DFT results

With MACE-MPA-0 (machine-learned potential), we obtain for NiAl5 in C2/m a unit-cell volume of 177.3 Å³ and a number of formula units Z of 2.

With r²SCAN, we obtain for Zr2Ir2SbAs in Pm a conventional cell volume (24 atoms) of 483.8 Å³.

With MACE-MPA-0 (machine-learned potential), we obtain for CaO6PbTiZr in F-43m, #216 a unit cell volume (40 atoms) of 534.5 Å³.

With r2SCAN+D3(BJ)+SOC, we obtain for AlGaIn3N5 in Imm2, #44 a cell volume V of 268.5 Å³ and a number of atoms in the cell of 20.

With SevenNet-l3i5 (machine-learned potential), we obtain for YGeTaO6 in P312 a cell volume (9 atoms) of 112.8 Å³.

With GFN1-xTB (tight binding), we obtain for As3Ga4Sb in P-43m, #215 a unit cell volume (8 atoms) of 202.7 Å³ and a volume per atom of 25.33 Å³.

With WC, we obtain for GaNaO2 in I-42d, #122 a unit cell volume of 208.5 Å³ and a number of atoms in the cell of 16.

With r2SCAN+U, we obtain for TlCrO3 in Pnma a conventional cell volume (Z = 4) of 221.8 Å³.

With PBEsol, we obtain for wurtzite AlAs a volume of the unit cell of 91.69 Å³ and a number of formula units Z of 2.

With CHGNet 0.3.0 (machine-learned potential), we obtain for KSe2Sm in R-3m, #166 a unit cell volume (hexagonal axes) of 372.3 Å³ and a number of formula units Z of 3.

With BLYP, we obtain for Al4Ni in R-3m, #166 a volume of the conventional unit cell (hexagonal axes, Z = 3) of 236.4 Å³.

With r2SCAN+rVV10, we obtain for F3Nb2O2 in C2/c, #15 a unit cell volume of 356.4 Å³ and a number of atoms in the cell of 28.